Computed values

According to PBEsol, monoclinic La3Rh2ZnGa2 in Cm, #8 has a cell volume V of 710.7 Å³ and a number of atoms in the cell of 32. According to HSE12s, tetragonal NpCo2Ge2 in I4/mmm, #139 (remark: doubtful) has a cell volume V (Z = 2) of 173.9 Å³ and a volume per atom of 17.39 Å³. At the r2SCAN+D3(BJ) level, triclinic Ge4AsP3Se4 in P1, #1 shows a cell volume V of 287.1 Å³ and a number of formula units Z of 1. At the r²SCAN level, tetragonal Mn2CoNi in P4/mmm, #123 shows a cell volume V of 47.88 Å³ and a number of formula units Z of 1. According to r2SCAN+D4, trigonal Pt3Bi5Se in P31m, #157 has a cell volume V of 228.1 Å³, a number of atoms in the cell of 9 and a volume per atom of 25.34 Å³. At the AM05 level, hexagonal LaTlO3 in P63/mmc, #194 shows a cell volume V (10 atoms) of 163.5 Å³. According to MS1, tetragonal Zr2TiAu in P4/mmm, #123 has a cell volume V (Z = 1) of 79.77 Å³. At the r²SCAN level, tetragonal CaInGa2 in P4/mmm, #123 shows a cell volume V of 87.16 Å³, a number of formula units Z of 1 and a volume per atom of 21.79 Å³. At the MS2 level, cubic Rb2SiF6 in Fm-3m, #225 shows a cell volume V (Z = 4) of 603.8 Å³ and a volume per atom of 16.77 Å³. According to optB86b-vdW, hexagonal Be in P63/mmc, #194 has a cell volume V (2 atoms) of 16.00 Å³. According to r²SCAN, triclinic In2SnTe5 in P1, #1 has a cell volume V (Z = 1) of 324.2 Å³ and a volume per atom of 40.53 Å³. According to rVV10, monoclinic Cd3S2Se in C2, #5 has a cell volume V (12 atoms) of 284.6 Å³. At the PBEsol level, orthorhombic TiGeSi in Fdd2, #43 shows a cell volume V of 351.1 Å³ and a number of atoms in the cell of 24. According to MACE-MPA-0 (machine-learned potential), monoclinic In2Al3GaAs4Sb2 in Cm, #8 has a cell volume V of 657.0 Å³ and a number of atoms in the cell of 24. At the PBEsol level, orthorhombic PdSe2 in Pbca, #61 shows a cell volume V (Z = 4) of 232.9 Å³. At the r²SCAN level, monoclinic Cs2SrPuO4 in P2/m, #10 shows a cell volume V (Z = 1) of 160.1 Å³ and a volume per atom of 20.01 Å³. At the PBEsol level, orthorhombic RuPtCuAl3 in Pmm2, #25 shows a cell volume V of 97.41 Å³, a number of atoms in the cell of 6 and a volume per atom of 16.23 Å³. According to PBEsol, tetragonal VCrPt2 in P4/mmm, #123 has a cell volume V of 54.88 Å³ and a number of atoms in the cell of 4. At the r2SCAN+rVV10 level, monoclinic Ge2SeS in P21/m, #11 shows a cell volume V of 178.9 Å³, a number of formula units Z of 2 and a volume per atom of 22.36 Å³. According to PET-OMat-S (machine-learned potential), CoPdSi2 in Pmc21 has a cell volume V of 106.3 Å³, a number of formula units Z of 2 and a volume per atom of 13.28 Å³. At the r2SCAN+rVV10 level, wurtzite InP in P63mc, #186 shows a cell volume V of 102.0 Å³ and a number of formula units Z of 2. According to HSE06, trigonal RbMgAsBr6 in P312, #149 has a cell volume V (9 atoms) of 321.9 Å³. According to r2SCAN+rVV10, monoclinic RbNiSnS3 in P21/m, #11 has a cell volume V (12 atoms) of 290.3 Å³ and a volume per atom of 24.19 Å³. At the PBE level, orthorhombic Rb2AuBi in Cmcm, #63 shows a cell volume V of 664.2 Å³ and a number of formula units Z of 4.